With PET-OMAD-S (machine-learned potential), we obtain for Au4Y2Mg3 (#164) a cell volume V of 183.1 Å³, a number of atoms in the cell of 9 and a volume per atom of 20.34 Å³.
With HISS, we obtain for AlCuAgPt (#131) a cell volume V of 115.8 Å³, a number of atoms in the cell of 8 and a volume per atom of 14.48 Å³.
With GGA-PBEsol, we obtain for Hf3ZrRe8 (P3m1) a cell volume V of 202.9 Å³ and a number of atoms in the cell of 12.
Calculations on Sc4Te4Se (#2) with GGA-PBEsol yield a cell volume V (Z = 1) of 225.3 Å³.
Calculations on AgRa3O4 (#47) with r2SCAN meta-GGA yield a cell volume V of 165.0 Å³ and a number of atoms in the cell of 8.
Calculations on Hf3La (#187) with r2SCAN+SOC yield a cell volume V of 99.47 Å³, a number of atoms in the cell of 4 and a volume per atom of 24.87 Å³.
Calculations on NiPtIr2 (#47) with SG4 yield a cell volume V of 53.84 Å³ and a number of atoms in the cell of 4.
With SevenNet-l3i5 (machine-learned potential), we obtain for CdBaO2 (#62) a cell volume V (Z = 4) of 283.5 Å³ and a volume per atom of 17.72 Å³.
Calculations on LiIr2Y2 (#71) with r2SCAN meta-GGA yield a cell volume V (10 atoms) of 198.7 Å³.
With HSE06+D3(BJ), we obtain for In2Ga2STe3 (P3m1) a cell volume V of 232.8 Å³ and a number of formula units Z of 1.
Calculations on LiU3O8 (Amm2) with r2SCAN+U yield a cell volume V of 344.2 Å³, a number of formula units Z of 2 and a volume per atom of 14.34 Å³.
Calculations on RhCoCa3O6 (#167) with r2SCAN meta-GGA yield a cell volume V (hexagonal axes) of 776.2 Å³, a number of formula units Z of 6 and a volume per atom of 11.76 Å³.
Calculations on Al2ScLuO6 (#26) with r2SCAN meta-GGA yield a cell volume V of 192.2 Å³ and a number of atoms in the cell of 20.
With GAM, we obtain for ZrLu2CaO6 (#146) a cell volume V (hexagonal axes, 30 atoms) of 427.4 Å³ and a volume per atom of 14.25 Å³.
With GGA-PBEsol, we obtain for InAlAs2 (#156) a cell volume V of 282.7 Å³, a number of atoms in the cell of 12 and a volume per atom of 23.55 Å³.
Calculations on Cu2MgGeSe4 (#121) with GGA-PBEsol yield a cell volume V (Z = 2) of 356.2 Å³.
With GGA-PBEsol, we obtain for InHCl (#71) a cell volume V (Z = 4) of 360.7 Å³.
Calculations on Ru6Ta7B8 (#175) with r2SCAN+rVV10 yield a cell volume V (21 atoms) of 242.3 Å³.
Calculations on Th2PuAl2 (P4/mbm) with GGA-PBE yield a cell volume V of 271.1 Å³, a number of atoms in the cell of 10 and a volume per atom of 27.11 Å³.
Calculations on SrGa2S4 (Fddd) with GGA-PBE yield a cell volume V (Z = 32) of 5448 Å³ and a volume per atom of 24.32 Å³.
Calculations on Ba3OS2 (#164) with Hartree-Fock yield a cell volume V of 186.5 Å³ and a number of atoms in the cell of 6.
Calculations on FePd2Pt5 (I4/mmm) with r2SCAN meta-GGA yield a cell volume V (16 atoms) of 238.4 Å³ and a volume per atom of 14.90 Å³.
With r2SCAN meta-GGA, we obtain for Ni2Ge3 (C2/c) a cell volume V (20 atoms) of 305.2 Å³.
With r2SCAN meta-GGA, we obtain for RuCrBa2O6 (#166) a cell volume V (hexagonal axes) of 794.4 Å³, a number of formula units Z of 6 and a volume per atom of 13.24 Å³.